DFT results

Nd5NSe4 (P2_1/m) by r2SCAN (remark: 4f moments left out) => total magnetic moment 0.00 μB/formula unit
PdCs2I2Cl2 (Cmce) by r²SCAN+rVV10 => net moment 0.00 μB/formula unit
Rb3K3NiBr8 (R-3m) by r²SCAN+U+rVV10 => net moment 2.00 μB/formula unit
NaGaS2 (I-42d) by r2SCAN => net magnetic moment 0.00 μB/formula unit
GaCo3Hf2 (P6_3/mmc) by r2SCAN => net magnetic moment 0.00 μB per formula unit
Pt2PdS6 (P-3m1) by r²SCAN+rVV10 => total magnetization 0.00 μB per formula unit
HfRuPb2O6 (I4/m) by RPBE (remark: another spin order may be lower) => total magnetic moment per formula unit 2.0 μB
ScLuCaO4 (Pmc2_1) by r2SCAN => magnetic moment 0.00 μB/formula unit
RuCo2Si (Fm-3m) by PBE+D2 (remark: another spin order may be lower) => total magnetic moment 3.81 μB per formula unit
Rb2FeSO4F2 (P-1) by r²SCAN+U => magnetic moment per formula unit 0.00 μB
SnGaIr (F-43m) by r2SCAN => total magnetic moment per formula unit 0.00 μB
Li2Mn2Br7 (C2/m) by r²SCAN+U+rVV10 => magnetic moment 0.00 μB per formula unit